Simulation summary

Crystal; Symmetry; Functional; Result
rock-salt HfN; -; r²SCAN; "mean Bader charge on hafnium atoms 2.03 e; mean Bader charge on nitrogen atoms -2.03 e"
HfMn2Al10; Cmcm; r²SCAN; "mean Bader charge on hafnium atoms 1.33 e; mean Bader charge on aluminum atoms 0.48 e"
Cs2PbBr2F2; I4/mmm; r2SCAN+rVV10; "mean Bader charge on cesium atoms 0.85 e; mean Bader charge on lead atoms 1.43 e; mean Bader charge on bromine atoms -0.74 e; mean Bader charge on fluorine atoms -0.83 e"
alpha-Li3N; -; r²SCAN; "mean Bader charge on lithium atoms 0.84 e; mean Bader charge on nitrogen atoms -2.53 e"
Rb3Sb2I6Cl3; P-3m1; r2SCAN+rVV10; "mean Bader charge on rubidium atoms 0.88 e; mean Bader charge on antimony atoms 1.23 e; mean Bader charge on iodine atoms -0.49 e; mean Bader charge on chlorine atoms -0.73 e"
Zr5MnBi3; P-62m; r²SCAN; "mean Bader charge on zirconium atoms 1.01 e; mean Bader charge on manganese atoms -0.86 e; mean Bader charge on bismuth atoms -1.39 e"
Sc5RhIr4; P4/mmm; r²SCAN; "mean Bader charge on scandium atoms 1.62 e; mean Bader charge on rhodium atoms -1.47 e; mean Bader charge on iridium atoms -1.66 e"
TmPdAs; Pnma; r²SCAN; "mean Bader charge on thulium atoms 1.67 e; mean Bader charge on palladium atoms -0.55 e; mean Bader charge on arsenic atoms -1.12 e"
Cs3PrDy2S6; C2/m; r2SCAN+rVV10; "mean Bader charge on cesium atoms 0.79 e; mean Bader charge on praseodymium atoms 1.97 e; mean Bader charge on dysprosium atoms 1.97 e; mean Bader charge on sulfur atoms -1.38 e"
La2YP2; P4/mbm; r2SCAN+rVV10; "mean Bader charge on lanthanum atoms 1.34 e; mean Bader charge on yttrium atoms 0.99 e; mean Bader charge on phosphorus atoms -1.83 e"
Sn2Bi2Po5; P-3m1; r2SCAN+rVV10; "mean Bader charge on tin atoms 0.52 e; mean Bader charge on bismuth atoms 0.52 e; mean Bader charge on polonium atoms -0.42 e"
Fe2NbTe3; P2_1/m; r2SCAN+rVV10; "mean Bader charge on iron atoms 0.26 e; mean Bader charge on niobium atoms 1.13 e; mean Bader charge on tellurium atoms -0.55 e"
Sc3CoSb2; Pnma; r²SCAN; "mean Bader charge on scandium atoms 1.47 e; mean Bader charge on cobalt atoms -1.23 e; mean Bader charge on antimony atoms -1.59 e"
K2MgV2O7; P4_2/mnm; r²SCAN; "mean Bader charge on potassium atoms 0.88 e; mean Bader charge on magnesium atoms 1.76 e; mean Bader charge on vanadium atoms 2.25 e; mean Bader charge on oxygen atoms -1.15 e"
Fe15Rh; Pm-3m; r²SCAN; "mean Bader charge on iron atoms 0.06 e; mean Bader charge on rhodium atoms -0.87 e"
Ti2Rh2In3; R-3m; r²SCAN; "mean Bader charge on titanium atoms 1.35 e; mean Bader charge on rhodium atoms -1.52 e; mean Bader charge on indium atoms 0.11 e"
Y4MnIn; C2/m; r²SCAN; "mean Bader charge on yttrium atoms 1.10 e; mean Bader charge on manganese atoms -1.97 e; mean Bader charge on indium atoms -2.44 e"
bixbyite-type U2N3; -; r²SCAN; "mean Bader charge on uranium atoms 2.32 e; mean Bader charge on nitrogen atoms -1.55 e"
Zr2ON2; Pnma; r²SCAN; "mean Bader charge on zirconium atoms 2.39 e; mean Bader charge on oxygen atoms -1.34 e; mean Bader charge on nitrogen atoms -1.72 e"
PdAsTe4; P2/m; r2SCAN+rVV10; "mean Bader charge on palladium atoms -0.13 e; mean Bader charge on arsenic atoms 0.12 e; mean Bader charge on tellurium atoms 0.00 e"
ScMgPdPt; F-43m; r²SCAN; "mean Bader charge on scandium atoms 1.66 e; mean Bader charge on magnesium atoms 1.59 e; mean Bader charge on palladium atoms -1.23 e; mean Bader charge on platinum atoms -2.02 e"
CaNiGa2; Cmcm; r²SCAN; "mean Bader charge on calcium atoms 1.36 e; mean Bader charge on nickel atoms -0.79 e; mean Bader charge on gallium atoms -0.29 e"
Cs3NaU2S6; C2/m; r2SCAN+rVV10; "mean Bader charge on cesium atoms 0.79 e; mean Bader charge on sodium atoms 0.87 e; mean Bader charge on uranium atoms 2.11 e; mean Bader charge on sulfur atoms -1.24 e"
K2S5; P2_12_12_1; r2SCAN+rVV10; "mean Bader charge on potassium atoms 0.83 e; mean Bader charge on sulfur atoms -0.33 e"